MnCrTi3(PO4)6 [P1] by r2SCAN+U -> elastic constant (C44) 44.9 GPa, elastic constant (C55) 55.1 GPa, elastic constant (C66) 50.3 GPa, elastic constant (C14) 3.7 GPa, elastic constant (C15) 0.5 GPa, elastic constant (C16) -8.8 GPa
BaAg2Bi2O6 [C2/m] by r2SCAN -> elastic constant (C11) 112 GPa, elastic constant (C12) 56.3 GPa, elastic constant (C13) 32.2 GPa, elastic constant (C22) 117 GPa, elastic constant (C23) 42.8 GPa, elastic constant (C33) 131 GPa
In4SnS7 [Pc] by r2SCAN+rVV10 -> elastic constant (C46) -0.2 GPa
Sc2GeAt2 [R-3m] by r2SCAN+rVV10 -> elastic constant (C11) 89.2 GPa, elastic constant (C12) 23.1 GPa, elastic constant (C13) 11.6 GPa, elastic constant (C33) 39.4 GPa, elastic constant (C44) 9.2 GPa, elastic constant (C14) -2.9 GPa
Mg3ZnIn [C2/m] by r2SCAN -> elastic constant (C46) -0.3 GPa
C17H16N2 [P-1] by r2SCAN+rVV10 -> elastic constant (C24) -1.7 GPa, elastic constant (C25) 2.5 GPa, elastic constant (C26) -0.1 GPa, elastic constant (C34) 0.9 GPa, elastic constant (C35) -3.8 GPa, elastic constant (C36) 0.0 GPa
BiSbS3 [Pnma] by r2SCAN+rVV10 -> elastic constant (C44) 2.0 GPa, elastic constant (C55) 5.9 GPa, elastic constant (C66) 24.1 GPa
NaRh(CO3)2 [R-3] by r2SCAN -> elastic constant (C11) 207 GPa, elastic constant (C12) 57.9 GPa, elastic constant (C13) 46.5 GPa, elastic constant (C33) 73.8 GPa, elastic constant (C44) 32.3 GPa, elastic constant (C14) 17.9 GPa
V8Cr2Co [C2/m] by r2SCAN -> elastic constant (C44) 72.5 GPa, elastic constant (C55) 107 GPa, elastic constant (C66) 81.0 GPa, elastic constant (C15) 21.6 GPa, elastic constant (C25) -32.3 GPa, elastic constant (C35) 11.7 GPa
Ag4Zn [I4/m] by r2SCAN -> elastic constant (C16) -16.6 GPa
PdSnSe4 [P2/m] by r2SCAN+rVV10 -> elastic constant (C11) 26.9 GPa, elastic constant (C12) 25.0 GPa, elastic constant (C13) 27.7 GPa, elastic constant (C22) 130 GPa, elastic constant (C23) 38.5 GPa, elastic constant (C33) 135 GPa
C9H12N4O [P2_1] by r2SCAN+rVV10 -> elastic constant (C46) -1.8 GPa
Ir3Te4Se2 [C2/m] by r2SCAN -> elastic constant (C44) 56.1 GPa, elastic constant (C55) 68.6 GPa, elastic constant (C66) 52.3 GPa, elastic constant (C15) -18.0 GPa, elastic constant (C25) 6.1 GPa, elastic constant (C35) -5.7 GPa
Pb2(BO3)Br [P321] by r2SCAN -> elastic constant (C11) 71.6 GPa, elastic constant (C12) 41.7 GPa, elastic constant (C13) 15.5 GPa, elastic constant (C33) 37.3 GPa, elastic constant (C44) 13.3 GPa, elastic constant (C14) -0.1 GPa
ScTeSe [Cmcm] by r2SCAN+rVV10 -> elastic constant (C44) 0.5 GPa, elastic constant (C55) 22.6 GPa, elastic constant (C66) 28.9 GPa
MgAuIn2 [Cmcm] by r2SCAN -> elastic constant (C11) 76.0 GPa, elastic constant (C12) 59.4 GPa, elastic constant (C13) 64.3 GPa, elastic constant (C22) 118 GPa, elastic constant (C23) 48.0 GPa, elastic constant (C33) 104 GPa